Simulation summary

DFT-r2SCAN gives HoAuGe (P6_3mc) a field gradient Vzz (Ge) of 4.10 ×10²¹ V/m², a field gradient's asymmetry (Ge) of 0.00, a quadrupole coupling size (Ge) of 19.4 MHz and a highest NQR line (Ge) of 3.24 MHz.
r2SCAN with HSE06 band edges gives a native sulfur interstitial in ordered Mg0.5Zn0.5S (P-4m2) a transition level above valence band (+1/0) of 0.49 eV, a transition level below conduction band (+1/0) of 3.32 eV, a transition level above valence band (0/-2) of 3.32 eV and a transition level below conduction band (0/-2) of 0.49 eV.
DFT-r2SCAN gives Sr2PdPtIn4 (Amm2) a states at the Fermi level per eV per atom of its element (Sr 4d) of 0.34, a states at the Fermi level per eV per atom of its element (Pd 4d) of 0.15, a states at the Fermi level per eV per atom of its element (Pt 5d) of 0.20, a states at the Fermi level per eV per atom of its element (In 5s) of 0.061 and a states at the Fermi level per eV per atom of its element (In 5p) of 0.44.
DFT-HSE06 predicts that Ga on Si's site next to Ga on Si's site in 4H-SiC (P63mc) has a net spin moment (charge -1) of 1 μB and a net spin moment (charge -2) of 0 μB.
DFT-PBEsol predicts that KAgAu2Se2 (C2/m) has an energy of formation of -0.4 eV/atom.
rSCAN gives Pt6GeSi2 (Fmmm) (+0.8% biaxial strain in the (001) plane) a density of states within about 0.2 eV of the Fermi level of 0.247 states/eV per atom.
r2SCAN+rVV10 predicts that Cs2Pb3HgBr8 (R3m) has an energy of formation of -1.2 eV/atom.
DFT-r2SCAN predicts that SrPd9Sb2 (I4_1/amd) has a unscreened plasma energy of free electrons of 3.36 eV, a least unscreened plasma energy over polarisations of 2.69 eV, a plasmonic quality −ε1/ε2 at 633 nm of 0.31, a sunlight absorbed by an opaque piece of 36 %, a daylight through a 10 nm film of 24 % and a width of hyperbolic range of 0.00 eV.
DFT-r2SCAN gives Ba3Sr3ZnIn2 (P-62m) a site moments (Ba) of 0.07 μB, a site moments (Zn) of 0.27 μB and a site moments (In) of 0.20 μB.
r2SCAN + spin-orbit coupling predicts that n-type carriers in AgMg2InTe4 (I-42m) has a highest power factor over relaxation time (with a coefficient of at least 100 microvolt per K, 300 K) of 1.7 ×10¹⁰ W/(m K² s) and a highest power factor over relaxation time (with a coefficient of at least 100 microvolt per K, 600 K) of 14 ×10¹⁰ W/(m K² s).
r2SCAN+rVV10 with HSE06 band edges predicts that a sulfur antisite on the cadmium site in HgCd2S3 (Cc) (site 4a at 0.0 0.25 0.5) (remark: further charges may be stable) has a transition level above valence band (+2/+1) of 0.23 eV, a transition level below conduction band (+2/+1) of 1.29 eV, a transition level above valence band (+1/0) of 0.78 eV and a transition level below conduction band (+1/0) of 0.74 eV.
r2SCAN+rVV10 predicts that Li2Pb3Br8 (C2/m) has a hole mass (at 9° from [10−1]) of 0.65 m_e, a hole mass (along b) of 2.5 m_e and a hole mass (at 26° from [101]) of 2.6 m_e.
DFT-r2SCAN predicts that Li5AgIn4Al2Te12 (I-4) has a volume of 32 Å³/atom.
DFT-HSE06 predicts that TbTmCF2 (P3m1) (remark: 4f levels left out) has a computed band gap of 1.9 eV.
DFT-HSE06 gives Li3TbY2Se6 (C2/m) (remark: 4f levels left out) a computed band gap of 2.4 eV.
r2SCAN+rVV10 gives In2I2Br (P1) a nearest neighbours (In–Br) of 2.56 Å and a nearest neighbours (In–I) of 2.73 Å.
DFT-r2SCAN predicts that NaVTeO5 (P2_1/c) (remark: without LO-TO splitting) has a top optical phonon of 965 cm-1.
DFT-PBEsol predicts that CsHgTlCl6 (P312) has an energy of formation of -1.0 eV/atom.
rSCAN predicts that SrCaSi (F-43m) (remark: doubtful: it includes the strain energy of another functional's geometry) has an energy of formation of -0.5 eV/atom.
HISS predicts that W3Au (Pm-3n) (+0.8% uniaxial strain along [111]) has a volume of 16 Å³/atom.
DFT-r2SCAN predicts that BaPdO2 (Cmcm) has a highest polar longitudinal frequency of 638 cm-1.
r2SCAN+rVV10 with HSE06 band edges predicts that dysprosium replacing actinium in actinium(III) chloride (AcCl3) (P6_3/m) (in the growth that favours it most) has a formation energy with Fermi level at valence band top (charge -2) of 13.67 eV.
DFT-r2SCAN predicts that Sc2ZrIn3 (P4/mmm) has a permittivity at 633 nm (ε1) of 5.1 and a permittivity at 633 nm (ε2) of 17.
DFT-r2SCAN predicts that Y3ZnAl3Sn2 (P-62m) has a mean Bader charge (Y) of 1.53 e, a mean Bader charge (Zn) of -1.32 e, a mean Bader charge (Al) of 0.20 e and a mean Bader charge (Sn) of -1.93 e.